DFT results

monoclinic SbAlP2 in Cm was studied in MACE-MPA-0 (machine-learned potential), where its volume of the unit cell equals 579.9 Å³ and its number of atoms in the cell equals 24.
orthorhombic InB4Sb5 in Imm2 was studied in r2SCAN, where its volume of the unit cell equals 415.9 Å³ and its number of atoms in the cell equals 20.